Computed values

Task: estimate the r2SCAN+rVV10 with HSE06 band edges result for Th on K's site in K2ThSeS2 in C2/m (site 2d at 0 0.5 0.5).
Answer: E(0/-) - E_VBM 3.46 eV and E_CBM - E(0/-) 0.21 eV